{"formula": "tolbachite (cupric chloride)", "xc": "BEEF-vdW", "cell volume V (Z = 2) [Å³]": 155.3}
{"formula": "InCo2Ce2", "sg": "P4/mbm, #127", "xc": "DFT (r2SCAN)", "unit cell volume [Å³]": 201.3, "number of formula units Z": 2}
{"formula": "Cd2GaBiO6", "sg": "R3", "xc": "DFT (PBEsol)", "cell volume V (hexagonal axes) [Å³]": 369.1, "number of formula units Z": 3}
{"formula": "Ag3PtMg2O6", "sg": "C2/m, #12", "xc": "DFT (r2SCAN)", "unit cell volume [Å³]": 299.9, "number of atoms in the cell": 24}